* Y12Pd5In [Immm, #71]: r²SCAN rigidity modulus 26.6 GPa, modulus of elasticity 69.7 GPa, Poisson's ratio σ 0.31, D_calc 5.97 g/cm3, modulus of hydrostatic compression 61.5 GPa, universal anisotropy index A^U 0.12
* SrMn2F6 [Pnma, #62]: r2SCAN+U+rVV10 rigidity modulus 27 GPa, modulus of elasticity 72 GPa
* LiAg(BF4)2 [P-3m1, #164]: r²SCAN rigidity modulus 16.6 GPa, modulus of elasticity 43.7 GPa, Poisson's ratio σ 0.32, D_calc 3.35 g/cm3, modulus of hydrostatic compression 37.7 GPa, universal anisotropy index A^U 0.33
* Sr2Au [Pnnm, #58]: r²SCAN rigidity modulus 10.8 GPa, modulus of elasticity 28.0 GPa, Poisson's ratio σ 0.29, D_calc 4.95 g/cm3, modulus of hydrostatic compression 22.4 GPa, universal anisotropy index A^U 0.43